First-principles data

With r2SCAN meta-GGA, we obtain for CaNSb (P2$_{1}$/m) a cell volume V of 124.4 Å³ and a number of atoms in the cell of 6.